Computed values

Within DFT-r2SCAN, CaCo₅Si₃ (Cmcm) is found to have a 3d-projected local density of states at the Fermi level per eV per calcium atom of 0.24, a 3d-projected local density of states at the Fermi level per eV per cobalt atom of 0.51 and a 3p-projected local density of states at the Fermi level per eV per silicon atom of 0.25.

Within r2SCAN+rVV10, TaVSe3 (C2/m) is found to have a 5d-projected local density of states at the Fermi level per eV per tantalum atom of 0.18, a 3d-projected local density of states at the Fermi level per eV per vanadium atom of 0.47 and a 4p-projected local density of states at the Fermi level per eV per selenium atom of 0.053.

Within DFT-r2SCAN, NbV2Ru (Fm-3m) is found to have a 4d-projected local density of states at the Fermi level per eV per niobium atom of 0.46, a 3d-projected local density of states at the Fermi level per eV per vanadium atom of 0.45 and a 4d-projected local density of states at the Fermi level per eV per ruthenium atom of 0.33.

MnRh5Ir2 (I4/mmm) was studied in DFT-r2SCAN, where its 3d-projected local density of states at the Fermi level per eV per manganese atom equals 0.47, its 4d-projected local density of states at the Fermi level per eV per rhodium atom equals 0.88 and its 5d-projected local density of states at the Fermi level per eV per iridium atom equals 0.96.

Within DFT-r2SCAN, ScTiZn₆ (P6̄m2) is found to have a 3d-projected local density of states at the Fermi level per eV per scandium atom of 0.81, a 3d-projected local density of states at the Fermi level per eV per titanium atom of 1.21 and a 3d-projected local density of states at the Fermi level per eV per zinc atom of 0.011.

Y₂Sc₃Pd₂ (C2/m) was studied in DFT-r2SCAN, where its 4d-projected local density of states at the Fermi level per eV per yttrium atom equals 1.16, its 3d-projected local density of states at the Fermi level per eV per scandium atom equals 0.88 and its 4d-projected local density of states at the Fermi level per eV per palladium atom equals 0.10.

Within DFT-r2SCAN, Fe₂Ni₉Ir (P4/mmm) is found to have a 3d-projected local density of states at the Fermi level per eV per iron atom of 0.39, a 3d-projected local density of states at the Fermi level per eV per nickel atom of 0.82 and a 5d-projected local density of states at the Fermi level per eV per iridium atom of 1.23.

Within DFT-r2SCAN, La₄IrGa₃ (Pmm2) is found to have a 5d-projected local density of states at the Fermi level per eV per lanthanum atom of 0.99, a 4f-projected local density of states at the Fermi level per eV per lanthanum atom of 0.11, a 5d-projected local density of states at the Fermi level per eV per iridium atom of 0.48, a 4s-projected local density of states at the Fermi level per eV per gallium atom of 0.023 and a 4p-projected local density of states at the Fermi level per eV per gallium atom of 0.65.

Mn₂CrGa (P4/mmm) was studied in DFT-r2SCAN, where its 3d-projected local density of states at the Fermi level per eV per manganese atom equals 0.31, its 3d-projected local density of states at the Fermi level per eV per chromium atom equals 0.57, its 4s-projected local density of states at the Fermi level per eV per gallium atom equals 0.082 and its 4p-projected local density of states at the Fermi level per eV per gallium atom equals 0.24.

Within DFT-r2SCAN, Mo₃Rh₄ (Immm) is found to have a 4d-projected local density of states at the Fermi level per eV per molybdenum atom of 0.87 and a 4d-projected local density of states at the Fermi level per eV per rhodium atom of 0.57.

AuNbS₂ (P6̄m2) was studied in DFT-r2SCAN, where its 5d-projected local density of states at the Fermi level per eV per gold atom equals 0.009, its 4d-projected local density of states at the Fermi level per eV per niobium atom equals 0.13 and its 3p-projected local density of states at the Fermi level per eV per sulfur atom equals 0.015.

Within DFT-r2SCAN, Mg₂Pt₄ZnSi₃ (P4̄m2) is found to have a 5d-projected local density of states at the Fermi level per eV per platinum atom of 0.22, a 3d-projected local density of states at the Fermi level per eV per zinc atom of 0.012 and a 3p-projected local density of states at the Fermi level per eV per silicon atom of 0.47.

Hf4SiC2P (P-6m2) was studied in DFT-r2SCAN, where its 5d-projected local density of states at the Fermi level per eV per hafnium atom equals 0.53, its 3p-projected local density of states at the Fermi level per eV per silicon atom equals 0.097, its 2p-projected local density of states at the Fermi level per eV per carbon atom equals 0.039 and its 3p-projected local density of states at the Fermi level per eV per phosphorus atom equals 0.069.

Cr₂PtN (Pmmn) was studied in DFT-r2SCAN, where its 3d-projected local density of states at the Fermi level per eV per chromium atom equals 0.43, its 5d-projected local density of states at the Fermi level per eV per platinum atom equals 0.39 and its 2p-projected local density of states at the Fermi level per eV per nitrogen atom equals 0.073.

La₃Mn₂Ga₉ (Immm) was studied in DFT-r2SCAN, where its 5d-projected local density of states at the Fermi level per eV per lanthanum atom equals 0.41, its 4f-projected local density of states at the Fermi level per eV per lanthanum atom equals 0.064, its 3d-projected local density of states at the Fermi level per eV per manganese atom equals 0.38, its 4s-projected local density of states at the Fermi level per eV per gallium atom equals 0.036 and its 4p-projected local density of states at the Fermi level per eV per gallium atom equals 0.14.

Ca₂PtCu₃Ga₄ (P4̄m2) was studied in DFT-r2SCAN, where its 3d-projected local density of states at the Fermi level per eV per calcium atom equals 0.40, its 5d-projected local density of states at the Fermi level per eV per platinum atom equals 0.35, its 3d-projected local density of states at the Fermi level per eV per copper atom equals 0.11, its 4s-projected local density of states at the Fermi level per eV per gallium atom equals 0.040 and its 4p-projected local density of states at the Fermi level per eV per gallium atom equals 0.53.